At the r²SCAN + spin-orbit coupling level, Ba(NH3)2(BH4)2 in Pnc2 shows a r2SCAN gap with the coupling of 5.93 eV.